Computed values

* HfCl4 (P2/c): r2SCAN+rVV10 mean Bader basin volume (Hf) 11.7 Å³, mean Bader basin volume (Cl) 30.5 Å³
* Au4Tm (I4/m, No. 87): r²SCAN mean Bader basin volume (Tm) 13.4 Å³, mean Bader basin volume (Au) 19.9 Å³
* Ga2LaMg4 (P42/mnm, No. 136): r²SCAN mean Bader basin volume (La) 26.1 Å³, mean Bader basin volume (Mg) 10.4 Å³, mean Bader basin volume (Ga) 45.8 Å³
* C4H10ClNO2 (P21/c, No. 14): r2SCAN+rVV10 mean Bader basin volume (C) 7.5 Å³, mean Bader basin volume (H) 5.1 Å³, mean Bader basin volume (O) 15.1 Å³, mean Bader basin volume (N) 12.5 Å³, mean Bader basin volume (Cl) 34.1 Å³
* SrLaIn2 (P4/mmm): r²SCAN mean Bader basin volume (Sr) 21.1 Å³, mean Bader basin volume (La) 27.2 Å³, mean Bader basin volume (In) 40.0 Å³
* Sr7CaMn2Fe6O24 (Amm2): r2SCAN+U mean Bader basin volume (Sr) 14.9 Å³, mean Bader basin volume (Ca) 11.8 Å³, mean Bader basin volume (Mn) 6.7 Å³, mean Bader basin volume (Fe) 6.6 Å³, mean Bader basin volume (O) 11.7 Å³
* Ba4BiP2 (I-42d, No. 122): r2SCAN+rVV10 mean Bader basin volume (Ba) 29.2 Å³, mean Bader basin volume (Bi) 51.8 Å³, mean Bader basin volume (P) 41.5 Å³
* C14 Laves phase EuMg2: r²SCAN mean Bader basin volume (Eu) 27.7 Å³, mean Bader basin volume (Mg) 29.9 Å³
* B2CPu (R-3m, No. 166): r²SCAN mean Bader basin volume (Pu) 18.0 Å³, mean Bader basin volume (B) 7.5 Å³, mean Bader basin volume (C) 12.9 Å³
* AlZnZr (Imma, No. 74): r²SCAN mean Bader basin volume (Zr) 17.0 Å³, mean Bader basin volume (Zn) 18.6 Å³, mean Bader basin volume (Al) 15.4 Å³
* HfTe (I41md, No. 109): r²SCAN mean Bader basin volume (Hf) 17.3 Å³, mean Bader basin volume (Te) 29.7 Å³
* Ru6TaV3 (P21/m, No. 11): r²SCAN mean Bader basin volume (Ta) 13.5 Å³, mean Bader basin volume (V) 8.9 Å³, mean Bader basin volume (Ru) 16.5 Å³
* Se4TaTi (P2/m, No. 10): r2SCAN+rVV10 mean Bader basin volume (Ti) 9.6 Å³, mean Bader basin volume (Ta) 13.3 Å³, mean Bader basin volume (Se) 27.5 Å³
* NdTeCl (P4/nmm): r2SCAN+rVV10 mean Bader basin volume (Nd) 19.6 Å³, mean Bader basin volume (Te) 38.6 Å³, mean Bader basin volume (Cl) 23.0 Å³
* Cl6Cs2RbU (Pmmn, No. 59): r2SCAN+U mean Bader basin volume (Cs) 40.8 Å³, mean Bader basin volume (Rb) 27.8 Å³, mean Bader basin volume (U) 21.5 Å³, mean Bader basin volume (Cl) 36.8 Å³
* Ba3Ga9Ni2 (Immm, No. 71): r²SCAN mean Bader basin volume (Ba) 27.0 Å³, mean Bader basin volume (Ni) 16.8 Å³, mean Bader basin volume (Ga) 21.3 Å³